Simulation summary

We ran r²SCAN on Ga5Si11As4 (P-4m2, tetragonal) and found that its volume of the unit cell (20 atoms) is 426.4 Å³ and its volume per atom is 21.32 Å³.

We ran r2SCAN+D3(BJ) on Ga3Bi2SbSe6Te3 (P31m) and found that its unit cell volume is 399.6 Å³ and its number of atoms in the cell is 15.

When Cs3CuCoO5 (C2/m) is calculated with GGA-PBEsol, the unit-cell volume (40 atoms) is 914.0 Å³ and the volume per atom is 22.85 Å³.

When ZrBeHg (Cmcm) is calculated with r²SCAN, the volume of the conventional unit cell is 206.9 Å³ and the number of formula units Z is 4.

We ran r2SCAN+rVV10 on KTl2CdCl5 (Immm, orthorhombic) and found that its volume of the unit cell is 550.8 Å³ and its number of atoms in the cell is 18.

We ran r2SCAN+rVV10 on Sr3TaP4 (Pnma, orthorhombic) and found that its volume of the unit cell is 822.7 Å³ and its number of formula units Z is 4.

When AlBNP (P-6m2) is calculated with LDA, the unit-cell volume is 60.74 Å³ and the number of formula units Z is 1.

When Tl3AsO4 (P6_3, hexagonal) is calculated with r²SCAN, the unit-cell volume is 344.5 Å³, the number of formula units Z is 2 and the volume per atom is 21.53 Å³.

We ran optB88-vdW on Cu2GeSe2Te (Imm2, orthorhombic) and found that its volume of the conventional unit cell (Z = 2) is 295.3 Å³ and its volume per atom is 24.60 Å³.

We ran PET-OMAD-S (machine-learned potential) on Li4H3I (Pm-3m, cubic) and found that its conventional cell volume is 125.6 Å³, its number of atoms in the cell is 8 and its volume per atom is 15.70 Å³.

When rock-salt RbI (Fm-3m) is calculated with revPBE, the volume of the conventional unit cell is 458.6 Å³ and the number of atoms in the cell is 8.

We ran GGA-PBEsol on MgHg2Te3 (I-4m2, tetragonal) and found that its unit-cell volume is 410.2 Å³, its number of atoms in the cell is 12 and its volume per atom is 34.18 Å³.

When PtTe (R-3m, rhombohedral) is calculated with r2SCAN+D3(BJ), the unit-cell volume (hexagonal axes, Z = 6) is 273.5 Å³ and the volume per atom is 22.79 Å³.

We ran r²SCAN on MgPd6Ga5 (Cmmm, orthorhombic) and found that its volume of the conventional unit cell (Z = 2) is 351.6 Å³.

When HfZrNb4Mo2B8 (P2/m) is calculated with SevenNet-l3i5 (machine-learned potential), the conventional cell volume (16 atoms) is 202.7 Å³ and the volume per atom is 12.67 Å³.

When Ni3Sn2Sb2 (C2/m, monoclinic) is calculated with PET-OMat-S (machine-learned potential), the conventional cell volume is 258.1 Å³, the number of formula units Z is 2 and the volume per atom is 18.44 Å³.